Computed values

- Sc$_{2}$CoAl$_{3}$ in P6$_{3}$/mmc, Ni at the Co position (Ni$_\text{Co}$), Ni doping level: 16.7%: HSE12s DOS within ~0.4 eV of E$_{F}$ 0.444 states/eV per atom
- Mg$_{5}$Ag$_{6}$Al in Immm: HSE06 hybrid DFT DOS within ~0.4 eV of E$_{F}$ 0.236 states/eV per atom
- YNi$_{2}$SiP in I4mm, neutral vacancy on the Si sublattice (V$_\text{Si}$), calculated in a cell of 25 atoms: r2SCAN meta-GGA DOS within ~0.4 eV of E$_{F}$ 0.542 states/eV per atom
- ordered Ag$_{2}$SiTe$_{0.5}$Se$_{2.5}$ in Cm: DFT (PBEsol) DOS within ~0.4 eV of E$_{F}$ 0.116 states/eV per atom
- Mn$_{3}$Co$_{2}$PtNi$_{2}$ in Fmm2, +2.4% (001) biaxial strain: DFT (PBEsol) (remark: doubtful) DOS within ~0.4 eV of E$_{F}$ 1.201 states/eV per atom, maximum atom-resolved spin moment 2.880 Bohr magnetons, total energy per atom referenced to zero strain 13.11 meV per atom, half-trace of the in-plane stress tensor (compression negative) 7.161 GPa
- Y6AlGaSe4 in C2/m, +1.5% biaxial strain in the (001) plane: SCAN+rVV10 DOS within ~0.4 eV of E$_{F}$ 0.243 states/eV per atom, total energy per atom referenced to zero strain 3.471 meV per atom, half-trace of the in-plane stress tensor (compression negative) 1.615 GPa
- C$_{2}$CuN$_{2}$Se$_{2}$ in C2/m: DFT-LDA DOS within ~0.4 eV of E$_{F}$ 0.271 states/eV per atom, spin polarisation in the vicinity of the Fermi level -0.89 %, maximum atom-resolved spin moment 0.142 Bohr magnetons
- In$_{3}$Al$_{2}$GaP$_{6}$ in C2/m: HISS DOS within ~0.4 eV of E$_{F}$ 0.294 states/eV per atom
- Ti3TaRu3Co in P4mm: r2SCAN meta-GGA DOS within ~0.4 eV of E$_{F}$ 0.374 states/eV per atom, spin polarisation in the vicinity of the Fermi level 31.26 %, maximum atom-resolved spin moment 1.658 Bohr magnetons
- NbIr$_{3}$ in Pm-3m, Sb at the Ir position (Sb$_\text{Ir}$), 1 of 24 replaced: OFR2 DOS within ~0.4 eV of E$_{F}$ 0.416 states/eV per atom